Simulation summary

At the SevenNet-0 (machine-learned potential) level, Mg4PdAg2 in R-3m shows a bulk modulus K of 53 GPa.